Computed values

W₃CoB₄ (#25) / r2SCAN meta-GGA / reflectance at a wavelength of 450 nm: 50 % / reflectance at a wavelength of 550 nm: 53 % / reflectance at a wavelength of 633 nm: 55 % / reflectance at a wavelength of 650 nm: 57 %
TiVGeC (#164) / r2SCAN meta-GGA / reflectance at a wavelength of 450 nm: 46 % / reflectance at a wavelength of 550 nm: 46 % / reflectance at a wavelength of 633 nm: 49 % / reflectance at a wavelength of 650 nm: 50 %